CdPuSb<sub>2</sub> (space group P4/nmm) was studied in r2SCAN+rVV10, where its resistivity times mean free path along worst axis equals 361 ×10⁻¹⁶ Ω m².

Within PET-OMAD-S (machine-learned potential), Ru<sub>5</sub>Ti<sub>2</sub>W (space group Fmm2) is found to have a formation energy of -0.2 eV/atom.

ZrS<sub>2</sub>/W<sub>0.25</sub>Mo<sub>0.75</sub>Te<sub>2</sub> bilayer was studied in r2SCAN+rVV10 with HSE06 band edges (remark: unreliable, as it has next to no gap; this method failed a lab check: barrier for holes), where its hole barrier from the lower sheet into the upper equals 1.819 eV.

P-62m Pd2Si(10-10) on P63/mmc Be(10-10), fit 4 was studied in r2SCAN+rVV10, where its work of separation equals 3.58 J/m², its shortest distance across equals 2.19 Å and its contact potential equals 0.0918 eV.